Within DFT (r2SCAN), Pd3Pb2Se2 (palladium lead selenide) in R-3m is found to have a formation energy of -0.46 eV per atom.